Simulation summary

crystal; space group; case; method; remark; calculated energy band gap [eV]
As4 Fe4 P1 Sb3; #8; -; HSE06; doubtful; 0.71
InSbSe2; R-3m; (11-20) surface, 14.6 Å film; LDA; -; 0.00